Simulation summary

At the r2SCAN+rVV10 level, Tl₅PaS₄ (C2/m, No. 12) shows an energy above hull of 73 meV/atom, a cohesive energy of 3.89 eV/atom, a states at Fermi level of 0.23 per eV per atom, an unenhanced Sommerfeld coefficient of 5.3 mJ/(mol K²), a density of 8.08 g/cm³ and a formation energy with spin-orbit coupling of -0.751 eV/atom.
At the DFT-r2SCAN level, LaPdZn₆ (P4/mmm, No. 123) shows an energy above hull of 102 meV/atom, a cohesive energy of 2.43 eV/atom, a states at Fermi level of 0.50 per eV per atom, an unenhanced Sommerfeld coefficient of 9.44 mJ/(mol K²) and a density of 7.19 g/cm³.
At the DFT-r2SCAN level, TaNb (Cmmm) shows an energy above hull of 9 meV/atom, a cohesive energy of 7.19 eV/atom, a states at Fermi level of 1.34 per eV per atom, an unenhanced Sommerfeld coefficient of 6.32 mJ/(mol K²), a density of 12.6 g/cm³ and a formation energy with spin-orbit coupling of 0.001 eV/atom. As measured, Nb0.5Ta0.5 (alloy, Im-3m) has a Sommerfeld coefficient of 6.53 mJ/(mol K²).
According to DFT-r2SCAN, BaRhGe₃ (I4mm, No. 107) has an energy above hull of 11 meV/atom, a cohesive energy of 4.41 eV/atom, a states at Fermi level of 0.35 per eV per atom, an unenhanced Sommerfeld coefficient of 4.15 mJ/(mol K²) and a density of 7.17 g/cm³.
According to DFT-r2SCAN, Ti₄Ni₁₅Cu (P4/mmm, No. 123) has an energy above hull of 19 meV/atom, a cohesive energy of 4.97 eV/atom, a states at Fermi level of 0.34 per eV per atom, an unenhanced Sommerfeld coefficient of 16.2 mJ/(mol K²) and a density of 8.38 g/cm³.
At the DFT-r2SCAN level, MgSc₅S₆ (C2/m, No. 12) shows an energy above hull of 44 meV/atom, a cohesive energy of 5.30 eV/atom, a states at Fermi level of 0.38 per eV per atom, an unenhanced Sommerfeld coefficient of 10.7 mJ/(mol K²) and a density of 3.46 g/cm³.
At the DFT-r2SCAN level, LaIr₂Al₃ (P6/mmm, No. 191) shows an energy above hull of 113 meV/atom, a cohesive energy of 5.65 eV/atom, a states at Fermi level of 0.40 per eV per atom, an unenhanced Sommerfeld coefficient of 5.58 mJ/(mol K²), a density of 9.25 g/cm³ and a formation energy with spin-orbit coupling of -0.819 eV/atom.
According to r2SCAN+rVV10, Ra₄TeI₅ (Immm, No. 71) has an energy above hull of 87 meV/atom, a cohesive energy of 3.51 eV/atom, a states at Fermi level of 0.34 per eV per atom, an unenhanced Sommerfeld coefficient of 8.1 mJ/(mol K²), a density of 5.50 g/cm³ and a formation energy with spin-orbit coupling of -1.846 eV/atom.
At the DFT-r2SCAN level, MgZrZn4 (P6/mmm) shows an energy above hull of 0.0 meV/atom, a cohesive energy of 2.51 eV/atom, a states at Fermi level of 0.30 per eV per atom, an unenhanced Sommerfeld coefficient of 4.26 mJ/(mol K²) and a density of 6.22 g/cm³.
According to DFT-r2SCAN, HfNbSnB (P3̄m1, No. 164) has an energy above hull of 79 meV/atom, a cohesive energy of 6.11 eV/atom, a states at Fermi level of 0.45 per eV per atom, an unenhanced Sommerfeld coefficient of 4.28 mJ/(mol K²), a density of 9.52 g/cm³ and a formation energy with spin-orbit coupling of -0.548 eV/atom.
At the DFT-r2SCAN level, V₆CrAl (Amm2, No. 38) shows an energy above hull of 76 meV/atom, a cohesive energy of 4.45 eV/atom, a states at Fermi level of 1.19 per eV per atom, an unenhanced Sommerfeld coefficient of 22.40 mJ/(mol K²) and a density of 6.04 g/cm³.
According to DFT-r2SCAN, Sc₂ZrRu₅B₂ (P4/mbm, No. 127) has an energy above hull of 71 meV/atom, a cohesive energy of 6.35 eV/atom, a states at Fermi level of 0.65 per eV per atom, an unenhanced Sommerfeld coefficient of 15.4 mJ/(mol K²) and a density of 8.46 g/cm³.
According to DFT-r2SCAN, TaNiSi (Pnma, No. 62) has an energy above hull of 0.0 meV/atom, a cohesive energy of 6.47 eV/atom, a states at Fermi level of 0.53 per eV per atom, an unenhanced Sommerfeld coefficient of 3.72 mJ/(mol K²), a density of 11.19 g/cm³ and a formation energy with spin-orbit coupling of -0.714 eV/atom.
At the DFT-r2SCAN level, Mg₂Ir₂Al (P4/mbm, No. 127) shows an energy above hull of 84 meV/atom, a cohesive energy of 4.84 eV/atom, a states at Fermi level of 0.15 per eV per atom, an unenhanced Sommerfeld coefficient of 1.80 mJ/(mol K²), a density of 9.13 g/cm³ and a formation energy with spin-orbit coupling of -0.567 eV/atom.
According to DFT-r2SCAN, La₂YbH₈ (Immm, No. 71) has an energy above hull of 0.0 meV/atom, a cohesive energy of 3.29 eV/atom, a states at Fermi level of 0.35 per eV per atom, an unenhanced Sommerfeld coefficient of 9.0 mJ/(mol K²), a density of 6.11 g/cm³ and a formation energy with spin-orbit coupling of -0.696 eV/atom.
According to DFT-r2SCAN, Ra₂SrOsO₆ (I4/m, No. 87) has an energy above hull of 0.0 meV/atom, a cohesive energy of 5.39 eV/atom, a states at Fermi level of 0.55 per eV per atom, an unenhanced Sommerfeld coefficient of 13.0 mJ/(mol K²), a density of 8.48 g/cm³ and a formation energy with spin-orbit coupling of -2.406 eV/atom.